MnPd4Al5 (P4/mmm) by HSE => magnetic moment 0.33 μB/atom
BaTi2O5 (barium dititanate) (Pnma) by r2SCAN with HSE06 band edges (remark: only lower bounds) => p type limit above valence band 1.53 eV, n type limit below conduction band -0.27 eV
FeWB4 (Immm) by GGA-PBEsol => lowest optical phonon at the zone centre (negative if imaginary) -87.12 cm⁻¹
TaPt (Pmma) by r²SCAN => nearest neighbours (Pt–Pt) 2.78 Å, nearest neighbours (Ta–Ta) 2.78 Å